Simulation summary

formula; symmetry; theory; remark; linear electrooptic coefficient r13 (ionic term) [pm/V]; linear electrooptic coefficient r51 (ionic term) [pm/V]
tetragonal MgZnSe2; P-4m2, tetragonal; r2SCAN and r2SCAN+rVV10; signs depend on the cell's orientation; 0.06; -0.21